Calculated properties

formula; space group; theory; remark; bulk modulus [GPa]; observed
Ti4S7O; P1; MACE-MPA-0 (machine-learned potential); doubtful; 22; -
β-K2SO4-type Cs2ZnCl4; -; r2SCAN+rVV10; -; 16; -
Ca2ZnAs2; Cmc21; DFT-r2SCAN; -; 52; -
TiWCo6; Fm-3m; PET-OMat-S (machine-learned potential); -; 212; -
BeAl2O4; Pnma; HSE06+D3; -; 247; bulk modulus 242 GPa
BeSnAsP; Cc; DFT-r2SCAN; -; 73; -
RuAsP; Pmn2_1; DFT-r2SCAN; -; 180; -
LaAuZn11; C2/m; DFT-r2SCAN; -; 93; -
Ti3CuB4; Pmmm; PET-OMAD-S (machine-learned potential); -; 196; -
HfZrTiNi2Pd2As4; Pm; DFT-r2SCAN; -; 142; -
SnV2O6; P-31m; DFT-r2SCAN; -; 225; -
Cd2ZnSeTe2; I-4m2; DFT (LDA); -; 52; -